| Formula | Space group | Functional | Result |
|---|---|---|---|
| Mg3Rh4Al | No. 141 | r2SCAN | volume of the unit cell 457.0 Å³; number of formula units Z 4 |
| CdSnBr6 | No. 148 | PET-OMAD-S (machine-learned potential) | volume of the unit cell (hexagonal axes) 698.1 Å³; number of formula units Z 3 |
| Zr | Fm-3m | PBEsol | volume of the unit cell 89.05 Å³; number of atoms in the cell 4 |
| Zn2ZrS4 | No. 58 | r²SCAN+rVV10 | volume of the unit cell 1439 Å³; number of atoms in the cell 70; volume per atom 20.56 Å³ |